DFT results

1. Sc3Ir2Pt (space group P4/mmm, No. 123): r²SCAN energy above the hull (EAH) 9 meV atom⁻¹, E_coh per atom 6.51 eV atom⁻¹, D(E_F) 0.36 per eV per atom, bare Sommerfeld coefficient 5.04 mJ/(mol K²), crystallographic density D_x 11.67 g/cm^3, formation energy per atom including spin-orbit coupling -1.155 eV atom⁻¹
2. Sc2TiPd9 (space group P4/mmm, No. 123): r²SCAN energy above the hull (EAH) 0.0 meV atom⁻¹, E_coh per atom 4.94 eV atom⁻¹, D(E_F) 0.48 per eV per atom, bare Sommerfeld coefficient 13.6 mJ/(mol K²), crystallographic density D_x 9.87 g/cm^3
3. Pd8Al2Sb (space group C2/m, No. 12): r²SCAN energy above the hull (EAH) 27 meV atom⁻¹, E_coh per atom 4.46 eV atom⁻¹, D(E_F) 0.37 per eV per atom, bare Sommerfeld coefficient 9.7 mJ/(mol K²), crystallographic density D_x 10.11 g/cm^3, formation energy per atom including spin-orbit coupling -0.588 eV atom⁻¹
4. Y3CoC4 (space group P-1, No. 2): r²SCAN energy above the hull (EAH) 93 meV atom⁻¹, E_coh per atom 6.28 eV atom⁻¹, D(E_F) 0.25 per eV per atom, bare Sommerfeld coefficient 4.72 mJ/(mol K²), crystallographic density D_x 5.37 g/cm^3